First-principles data

Ag3Bi3ZrS8 [R-3m] was studied in r2SCAN shifted to the HSE06 gap + SOC, where its theoretical onset above band gap equals 0.69 eV, its onset of direct absorption at 10 per μm equals 1.83 eV, its direct absorption at 589 nm equals 38 per μm and its efficiency of an ideal solar cell 0.5 μm thick by direct absorption equals 14.9 %.

Within r²SCAN, Sc3RuGa3Ge2 [P-62m] is found to have a shear modulus of 68.3 GPa, a Young's modulus of 169 GPa, a Poisson ratio of 0.24, a density of 6.28 g/cm³, a hydrostatic bulk modulus of 108 GPa and a universal anisotropy index of 0.20.

Within HSE06 + SOC, holes in Zr3O3N2 [Cmcm] is found to have a highest power factor over relaxation time (300 K) of 27 ×10¹⁰ W/(m K² s), a highest power factor over relaxation time (600 K) of 59 ×10¹⁰ W/(m K² s) and a highest power factor over relaxation time (900 K) of 73 ×10¹⁰ W/(m K² s).

Ni3SiO5 [R-3m] was studied in r2SCAN+U, where its energy above competing phases equals 6 meV/atom.

A substitutionally disordered alloy of MnIr0.25Pt0.75 [P4/mmm] was studied in r²SCAN, where its mean nearest neighbour distances (Mn–Pt) equals 2.71 Å, its mean nearest neighbour distances (Mn–Ir) equals 2.69 Å, its mean nearest neighbour distances (Pt–Pt) equals 2.81 Å, its mean nearest neighbour distances (Pt–Ir) equals 2.80 Å and its mean nearest neighbour distances (Ir–Ir) equals 2.77 Å.

Within r²SCAN, ZrBeSi [P63/mmc] is found to have an interband ε2 (0.5 eV) of 63, an interband ε2 (0.75 eV) of 42, an interband ε2 (1 eV) of 32, an interband ε2 (1.25 eV) of 26, an interband ε2 (1.5 eV) of 23 and an interband ε2 (2 eV) of 21.

Within Eliashberg theory (on r2SCAN's linear response, with PBEsol's spin-orbit correction), HfZrMo4 [F-43m] is found to have a Sommerfeld coefficient γ in r2SCAN, with any correction for spin-orbit coupling of 8.90 mJ/(mol K²), a superconducting temperature by anisotropic Eliashberg theory in r2SCAN, with any correction for spin-orbit coupling of 0.0 K, an electron-phonon coupling λ of 0.28, a superconducting temperature by isotropic Eliashberg theory of 0.0 K, a product of λ and the phonons' mean square energy in r2SCAN, with any correction for spin-orbit coupling of 126 meV² and a logarithmic mean energy of the phonons that couple in r2SCAN, with any correction for spin-orbit coupling of 18.8 meV.

Within r²SCAN, MgIr3B [R-3m] is found to have a reflectance (450 nm) of 52 %, a reflectance (550 nm) of 50 %, a reflectance (633 nm) of 59 % and a reflectance (650 nm) of 61 %.

Within HSE, RbIn3Br4 [Cmmm] is found to have a theoretical least direct gap of 2.05 eV and a theoretical band gap with spin-orbit coupling of 2.02 eV.

La2Cu2AlInGa4 [Pmm2] (-0.75% biaxial strain in the (100) plane) was studied in GGA-PBEsol, where its volume equals 19.2 Å³/atom.

NiFeO(PO4) [Pnma] was studied in HSE, where its sizes of the largest moments within atomic spheres (Fe) equals 3.94 μB and its sizes of the largest moments within atomic spheres (Ni) equals 1.72 μB.

FrCrN2 [Fd-3m] was studied in r²SCAN, where its theoretical whole band gap of the insulating spin equals 1.37 eV.

Within r2SCAN+rVV10, Pmmn Cu3Al(100) on R-3m Tl2O(0001) (remark: this method failed a lab check: work of separation) is found to have a work of separation of 0.85 J/m².

Na3MgAs [P4/nmm] was studied in r²SCAN, where its volume equals 29.2 Å³/atom.

Within r2SCAN+rVV10, Cs2LiHSe [Amm2] is found to have a distance to the next valence band of 0.00 eV.

Within HSE, La4Hf3O12 [R-3] is found to have a theoretical least direct gap of 5.92 eV.